F in I4/m, P = 1 GPa; DD-PBE0; theoretical band gap: 12.34 eV
BaZnTi2N4 in R-3m; DFT-r2SCAN; magnetic moment: 0.00 μB/atom
FeB₂ in P6₃/mmc, (101̄0) surface plane, 9.6 Å thick layer; DFT-r2SCAN (remark: doubtful); work function: 4.22 eV
LiPuO2 in P21/c; r2SCAN+U; nearest neighbours (Li–O): 1.86 Å; nearest neighbours (Pu–O): 2.30 Å